- Cs₂Mg₂Te₂Se [C2/m]: r2SCAN+rVV10 electron effective mass in a direction tilted 20 degrees from the a axis 0.25 m_0, me*[010] 0.26 m_0, electron mass 20° off the ab-plane normal 0.32 m_0
- Cr₂GeO₅ [C2/c]: DFT (r2SCAN) largest atom-resolved magnetic moment 2.28 μ_B, volume magnetization μ0M 0.00 T, energetic preference for ferromagnetism over the lowest-lying alternative ordering -64 meV per magnetic atom
- Ca₇NiIr₂O₁₂ [R32]: r2SCAN+U (remark: may be too low, without LO-TO splitting) maximum phonon wavenumber 667 cm-1
- TiTaNbAl5 [P4/mmm]: DFT-PBEsol density of electronic states g(E) within roughly 0.2 eV on either side of the Fermi level 0.348 states/eV per atom, isotropic shear modulus μ (Hill approximation) 77.55 GPa, aggregate Young's modulus Y (VRH) 194.5 GPa, C11 195.9 GPa, C12 139.9 GPa, C13 71.16 GPa
- ordered Y₃Al₀.₅Ga₀.₅N [Fm-3m]: DFT (r2SCAN) density of electronic states g(E) within roughly 0.2 eV on either side of the Fermi level 0.385 states/eV per atom
- h-BN [P6₃/mmc], complex formed by interstitial hydrogen and antisite nitrogen on the boron sublattice: DFT (r2SCAN) (remark: the host may rearrange around N_B–H_i(-1)) Eb (N_B⁰ + Hᵢ⁻¹ ⇌ (N_B-Hᵢ)⁻¹, energy cost of separating the pair) 1.11 eV
- Pd₅SnTe₂ [I4/mmm], (001)-oriented surface: DFT (r2SCAN) E_surf 0.1 J m⁻²
- MnNi₂Al₃ [P4/mmm], (100)-oriented surface, outermost layer half a plane of MnNi₂, subsurface 3 Al: DFT (r2SCAN) E_surf 2.3 J m⁻²